crystal	symmetry	method	result
FeGeSbO6	#163	HSE06 hybrid DFT	calculated energy gap 3.52 eV
ThIrSb	#216	r²SCAN+rVV10	G-modulus 44.7 GPa; tensile modulus 121 GPa; Poisson ratio 0.35; crystal density 12 g cm⁻³; bulk modulus of elasticity 133 GPa; universal elastic anisotropy index 0.81